First-principles data

ordered Sr0.5Ca0.5GaAl [P-3m1]; r2SCAN meta-GGA; L* (CIELAB colour): 73; CIELAB a*: 8; b* coordinate in CIELAB colour space: 8; chroma C*: 11
Nb5In [Cmmm]; r2SCAN meta-GGA; L* (CIELAB colour): 82; CIELAB a*: 2; b* coordinate in CIELAB colour space: 7; chroma C*: 7
Y4Ru3Au [P4/mmm]; r2SCAN meta-GGA; L* (CIELAB colour): 75; CIELAB a*: 6; b* coordinate in CIELAB colour space: 6; chroma C*: 8
HfNb2Re3 [P4/mmm]; r2SCAN meta-GGA; L* (CIELAB colour): 80; CIELAB a*: -1; b* coordinate in CIELAB colour space: 4; chroma C*: 4
ScCoNiGa [F-43m]; r2SCAN meta-GGA; L* (CIELAB colour): 77; CIELAB a*: -4; b* coordinate in CIELAB colour space: 7; chroma C*: 8
Ca2YZn4Ge4 [Immm]; r2SCAN meta-GGA; L* (CIELAB colour): 73; CIELAB a*: -2; b* coordinate in CIELAB colour space: -4; chroma C*: 4
In10GaSn4 [I4/m]; r2SCAN meta-GGA; L* (CIELAB colour): 85; CIELAB a*: 3; b* coordinate in CIELAB colour space: -8; chroma C*: 8
Mg6Pd5As [Immm]; r2SCAN meta-GGA; L* (CIELAB colour): 84; CIELAB a*: 1; b* coordinate in CIELAB colour space: 2; chroma C*: 2